Calculated properties

orthorhombic MgFeF4 [Cmmm] by r2SCAN+U (remark: the magnetic order is undecided) -> net moment per formula unit 0.00 μB
tetragonal V3Cr2Ga [P4/mmm] by r2SCAN -> net moment per formula unit 0.00 μB
monoclinic Tl2TiOS2 [P2_1/c] by r2SCAN+rVV10 -> net moment per formula unit 0.00 μB
rhombohedral ScBiTi2O6 [R3] by HSE06 (remark: another spin order may be lower) -> net moment per formula unit 2.0 μB
orthorhombic Hf3CuO [Cmcm] by r2SCAN -> net moment per formula unit 0.00 μB
cubic La6Pb2CN [Fm-3m] by r2SCAN -> net moment per formula unit 0.00 μB
cubic Lu2NiIr [Fm-3m] by PBEsol -> net moment per formula unit 0.00 μB
YMn2GeSi [I4mm] by vdW-DF (remark: other calculations of this phase find no net moment) -> net moment per formula unit 4.00 μB
hexagonal NbPd3 [P6_3/mmc] by PBEsol -> net moment per formula unit 0.00 μB
orthorhombic Zn3Te2Se [Imm2] by r2SCAN -> net moment per formula unit 0.00 μB
trigonal VCr2S6 [P-31m] by HSE06 (remark: another spin order may be lower) -> net moment per formula unit 5.20 μB
tetragonal CsTeO3 [I4mm] by r2SCAN -> net moment per formula unit 0.00 μB
triclinic Mn4B6O15 [P1] by PBE+U -> net moment per formula unit 0.00 μB
orthorhombic SmBr3 (samarium tribromide) [Cmcm] by r2SCAN+rVV10 (remark: 4f moments left out) -> net moment per formula unit 0.00 μB
Ca2Co12P7 [P-6] by r2SCAN -> net moment per formula unit 7.57 μB
Ti3Re23Si3 [R3m] by r2SCAN -> net moment per formula unit 0.00 μB
tetragonal Ta3Nb2S2 [I4/mmm] by r2SCAN -> net moment per formula unit 0.00 μB
tetragonal Ca9Re10O40 [I-4] by r2SCAN (remark: the magnetic order is undecided) -> net moment per formula unit 6.00 μB
cubic SrCaFeTaO6 [F-43m] by PBEsol (remark: another spin order may be lower) -> net moment per formula unit 4.47 μB
tetragonal CsAuBrCl2 [P4/mmm] by r2SCAN -> net moment per formula unit 0.00 μB
orthorhombic Cd4Te3Se [Pmm2] by r2SCAN+rVV10 -> net moment per formula unit 0.00 μB
hexagonal Zr7V [P-6m2] by BLYP (remark: another spin order may be lower) -> net moment per formula unit 1.32 μB
rhombohedral MnNpBr6 [R-3] by r2SCAN+U+rVV10 -> net moment per formula unit 8.0 μB
C10H24N2NiO6 [C2] by optB86b-vdW+U -> net moment per formula unit 2.00 μB